Computed values

Calculations on RbVCl₃ (P6₃/mmc, No. 194) with PBE0 (remark: not the ground state) yield a unit-cell volume of 274.5 Å³ and a number of atoms in the cell of 10.
With r2SCAN+U+rVV10, we obtain for FeZrF₇ (P2₁, No. 4) a unit-cell volume (72 atoms) of 912.2 Å³.
With SevenNet-l3i5 (machine-learned potential), we obtain for Ru₂Si (Pnma, No. 62) a unit-cell volume of 159.9 Å³, a number of atoms in the cell of 12 and a volume per atom of 13.32 Å³.
With r2SCAN+rVV10, we obtain for SrCo2Ga5 (Immm) a unit-cell volume of 272.8 Å³, a number of formula units Z of 2 and a volume per atom of 17.05 Å³.